Simulation summary

At the r2SCAN meta-GGA level, FeRhIr4 (#47) shows a density of 18.60 g/cm^3, a ΔE vs. competing phases of 47 meV atom⁻¹, an E_coh of 6.48 eV/atom and a Fermi-level density of states of 0.90 per eV per atom.
At the r2SCAN meta-GGA level, CsPO3 (cesium metaphosphate) (#57) shows a density of 3.37 g/cm^3, a ΔE vs. competing phases of 21 meV atom⁻¹ and an E_coh of 4.95 eV/atom.
At the r2SCAN meta-GGA level, UO2(SO4) (P42/m) shows a density of 4.78 g/cm^3 and a ΔE vs. competing phases of 34 meV atom⁻¹. When UO2(SO4) (phase not stated) is measured, the density is 5.24 g/cm³.
At the r2SCAN+U level, K2MoF5 (#123) shows a density of 2.95 g/cm^3 and a ΔE vs. competing phases of 65 meV atom⁻¹.
According to r2SCAN meta-GGA, ordered VI0.5Br1.5 (#7) has a density of 4.87 g/cm^3 and an E_coh of 3.52 eV/atom.
At the r2SCAN meta-GGA level, RbCaBi (Pnma) shows a density of 4.64 g/cm^3, a ΔE vs. competing phases of 32 meV atom⁻¹ and an E_coh of 2.56 eV/atom.
At the r2SCAN+rVV10 level, Li2RuCuAs2 (#129) shows a density of 5.76 g/cm^3, a ΔE vs. competing phases of 39 meV atom⁻¹, an E_coh of 3.85 eV/atom and a Fermi-level density of states of 0.32 per eV per atom.
According to r2SCAN+rVV10, ScInSb2O6 (#146) has a density of 5.07 g/cm^3, a ΔE vs. competing phases of 61 meV atom⁻¹ and an E_coh of 5.08 eV/atom.
At the r2SCAN+rVV10 level, K2LaClF4 (P4/mmm) shows a density of 3.54 g/cm^3, a ΔE vs. competing phases of 18 meV atom⁻¹ and an E_coh of 4.97 eV/atom.
According to r2SCAN meta-GGA, thenardite-type silver sulphate has a density of 5.40 g/cm^3 and an E_coh of 3.85 eV/atom. As measured, Ag2SO4 (Fddd) has a density of 5.363 g/cm³ (298 K).
According to r2SCAN meta-GGA, LaPdO2F (Pnma) has a density of 6.80 g/cm^3 and an E_coh of 5.39 eV/atom.
According to DFT (PBE), LiEuSb (#62) has a density of 6.01 g/cm^3, a ΔE vs. competing phases of -82 meV atom⁻¹, an E_coh of 3.04 eV/atom and a Fermi-level density of states of 0.30 per eV per atom.